Simulation summary

Compound  Symmetry  Functional  Result
Ba4S3Te  Pmmm, No. 47  PBEsol  unit cell volume (8 atoms) 274.5 Å³
Sb  Pm-3m, No. 221  PBEsol  unit cell volume 29.30 Å³; number of atoms in the cell 1; volume per atom 29.30 Å³
HfPbSi4N8  P1, No. 1  GFN1-xTB (tight binding)  unit cell volume (14 atoms) 169.1 Å³
Zr2Si  I4/mcm, No. 140  mBEEF  unit cell volume (Z = 4) 229.9 Å³; volume per atom 19.16 Å³
AlAs  -  r2SCAN+rVV10  unit cell volume 181.8 Å³; number of atoms in the cell 8
HgCd7S6Se2  P3m1, No. 156  PBEsol  unit cell volume 408.8 Å³; number of formula units Z 1
3C-SiC  F-43m, No. 216  AFQMC  unit cell volume 82.88 Å³; number of atoms in the cell 8
LaMnFeGe2  I-4m2, No. 119  r2SCAN  unit cell volume (Z = 2) 189.2 Å³
PbGe2S3  P21/c  r2SCAN+rVV10  unit cell volume 552.5 Å³; number of formula units Z 4; volume per atom 23.02 Å³
LaYRu2Co2B4  C222, No. 21  r2SCAN+SOC  unit cell volume 278.2 Å³; number of atoms in the cell 20; volume per atom 13.91 Å³
SrPb2Te3  Immm  PBEsol  unit cell volume (Z = 2) 413.5 Å³
α-NaVO3  -  r2SCAN  unit cell volume (40 atoms) 554.0 Å³; volume per atom 13.85 Å³
HfTa2Mn3  P4/mmm, No. 123  r2SCAN  unit cell volume (6 atoms) 87.36 Å³
MoNb4N5  P-6m2, No. 187  PBEsol  unit cell volume 105.1 Å³; number of atoms in the cell 10
WOCl4  I4, No. 79  HSEsol  unit cell volume (Z = 2) 311.0 Å³
NaAuIn2  Cmcm  r2SCAN  unit cell volume (Z = 4) 369.8 Å³
VAs4  C2/c, No. 15  HSE06  unit cell volume (20 atoms) 377.0 Å³; volume per atom 18.85 Å³
Sc4AsP3  Pm-3m, No. 221  LDA  unit cell volume 144.3 Å³; number of formula units Z 1
Na4HgP2  R-3m, No. 166  rev-vdW-DF2  unit cell volume (hexagonal axes, 21 atoms) 551.1 Å³
YAl12  Fm-3m, No. 225  r2SCAN  unit cell volume (Z = 4) 1287 Å³
V2Fe  P-3m1, No. 164  optB88-vdW  unit cell volume (6 atoms) 72.81 Å³
Zn2SiO4  I-42d, No. 122  SevenNet-0 (machine-learned potential)  unit cell volume 331.2 Å³; number of formula units Z 4; volume per atom 11.83 Å³
MgSb2O6  P-31m, No. 162  SevenNet-0 (machine-learned potential)  unit cell volume 108.1 Å³; number of atoms in the cell 9
K3Cu3Th2S7  Cmcm, No. 63  r2SCAN  unit cell volume (60 atoms) 1420 Å³
Co3CuAl2  P4mm  PBEsol  unit cell volume (Z = 1) 68.18 Å³; volume per atom 11.36 Å³
Al2B3N5  Imm2, No. 44  PBEsol  unit cell volume (Z = 2) 151.2 Å³
ZnGeN2  R-3m, No. 166  PBE+U  unit cell volume (hexagonal axes) 116.1 Å³; number of formula units Z 3; volume per atom 9.678 Å³
LuZrCl7  P21/m, No. 11  PBE  unit cell volume 663.3 Å³; number of atoms in the cell 18
Hf3B2N2  R-3m, No. 166  PBE  unit cell volume (hexagonal axes) 231.4 Å³; number of formula units Z 3; volume per atom 11.02 Å³
Sn4SO7  R3, No. 146  PET-OMat-S (machine-learned potential)  unit cell volume (hexagonal axes, Z = 3) 453.0 Å³
O3-type NaCoO2  -  PET-OMat-S (machine-learned potential)  unit cell volume (hexagonal axes, Z = 3) 115.4 Å³; volume per atom 9.615 Å³
MoS2  P63mc, No. 186  r2SCAN+D3(BJ)  unit cell volume (Z = 2) 106.1 Å³